DFT results

ordered Mg₀.₅Zn₀.₅Te (No. 26) by r2SCAN+rVV10 -> Zn 3d PDOS per atom integrated over occupied states 10, zinc 3d band centre (filled states only, valence band top at zero) -6.56 eV, Te 5s PDOS per atom integrated over occupied states 1.9, tellurium 5s band centre (filled states only, valence band top at zero) -10.58 eV, Te 5p PDOS per atom integrated over occupied states 5.2, tellurium 5p band centre (filled states only, valence band top at zero) -1.92 eV
Co₂LaSiP (No. 107) by DFT (r2SCAN) -> La 5d PDOS per atom integrated over occupied states 2.4, La 5d-band center vs. EF (occupied states) -3.06 eV, La 4f PDOS per atom integrated over occupied states 0.2, La 4f-band center vs. EF (occupied states) -2.13 eV, Co 3d PDOS per atom integrated over occupied states 8.0, Co 3d-band center vs. EF (occupied states) -2.04 eV
SnPaAc₂N₅ (No. 36) by DFT (r2SCAN) -> N 2p PDOS per atom integrated over occupied states 3.9, nitrogen 2p band centre (filled states only, valence band top at zero) -1.69 eV
NdB₃O₆ (No. 15) by DFT (r2SCAN) -> Nd 5d PDOS per atom integrated over occupied states 1.1, neodymium 5d band centre (filled states only, valence band top at zero) -3.08 eV, B 2p PDOS per atom integrated over occupied states 1.1, boron 2p band centre (filled states only, valence band top at zero) -5.39 eV, O 2p PDOS per atom integrated over occupied states 4.9, oxygen 2p band centre (filled states only, valence band top at zero) -3.14 eV
Au5Zn3In (P63/mcm) by DFT (r2SCAN) -> Au 5d PDOS per atom integrated over occupied states 9.8, Au 5d-band center vs. EF (occupied states) -4.96 eV, Zn 3d PDOS per atom integrated over occupied states 10, Zn 3d-band center vs. EF (occupied states) -7.89 eV, In 5s PDOS per atom integrated over occupied states 1.2, In 5s-band center vs. EF (occupied states) -6.66 eV
Y₂SrSe₃ (No. 71) by r2SCAN+rVV10 -> Y 4d PDOS per atom integrated over occupied states 2.2, Se 4p PDOS per atom integrated over occupied states 4.8, Se 4p-band center vs. EF (occupied states) -4.92 eV
C₈H₁₃N₃O₅ (No. 4) by r2SCAN+rVV10 -> N 2p PDOS per atom integrated over occupied states 3.4, nitrogen 2p band centre (filled states only, valence band top at zero) -5.61 eV
SmCsO₂ (No. 194) by DFT (r2SCAN) -> Cs 5p PDOS per atom integrated over occupied states 5.9, cesium 5p band centre (filled states only, valence band top at zero) -7.80 eV, Sm 5d PDOS per atom integrated over occupied states 1.3, samarium 5d band centre (filled states only, valence band top at zero) -1.50 eV, O 2p PDOS per atom integrated over occupied states 5.0, oxygen 2p band centre (filled states only, valence band top at zero) -0.97 eV